Computed values

formula & symmetry & theory & result \\
\hline
Rb2KScF6 & P21/c & HSE06 & volume of the unit cell 374.4 Å³; number of atoms in the cell 20 \\
Zr2HgSn & P4/mmm & TM & volume of the unit cell (4 atoms) 84.74 Å³; volume per atom 21.19 Å³ \\
Yb2NiSi & Amm2 & r2SCAN & volume of the unit cell (8 atoms) 169.7 Å³ \\
rhombohedral GeSnO$_{3}$ & R-3 & PBEsol & volume of the unit cell (hexagonal axes, 30 atoms) 469.5 Å³ \\
trigonal Mg$_{2}$Sn$_{5}$Te$_{8}$ (magnesium tin telluride) & P-3m1 & r2SCAN & volume of the unit cell 500.7 Å³; number of formula units Z 1 \\
wurtzite CdSe & P63mc & Stillinger-Weber (force field) & volume of the unit cell (Z = 2) 110.7 Å³ \\
monoclinic LuInCl$_{2}$Br$_{4}$ & C2 & rev-vdW-DF2 & volume of the unit cell (16 atoms) 494.3 Å³ \\
Rb5Ti4O6F9 & C2/c & HSE06 & volume of the unit cell (Z = 4) 1427 Å³; volume per atom 14.86 Å³ \\
Cs4BiNbCl12 & R-3m & WC & volume of the unit cell (hexagonal axes, Z = 3) 1603 Å³; volume per atom 29.68 Å³ \\
UPt3 & P63/mmc & r2SCAN & volume of the unit cell (Z = 2) 142.6 Å³ \\
orthorhombic NaLiMg$_{2}$F$_{6}$ (sodium lithium magnesium fluoride) & Amm2 & PBEsol & volume of the unit cell 209.4 Å³; number of atoms in the cell 20 \\
monoclinic K$_{2}$NaRhBr$_{6}$ (potassium sodium rhodium bromide) & P2$_{1}$/c & r²SCAN+rVV10 & volume of the unit cell (20 atoms) 570.8 Å³; volume per atom 28.54 Å³ \\
tetragonal TlTe (thallium telluride) & I4/mcm & LDA & volume of the unit cell (Z = 8) 480.9 Å³ \\
TiTa14W & Cmmm & PBEsol & volume of the unit cell 557.8 Å³; number of atoms in the cell 32 \\
tetragonal NpCo$_{2}$Ge$_{2}$ (neptunium cobalt germanide) & I4/mmm & SevenNet-l3i5 (machine-learned potential) & volume of the unit cell (Z = 2) 157.0 Å³; volume per atom 15.70 Å³ \\
tetragonal HfZrSn$_{2}$Te$_{8}$ (hafnium zirconium tin telluride) & I-4m2 & HSE06 & volume of the unit cell 831.8 Å³; number of atoms in the cell 24 \\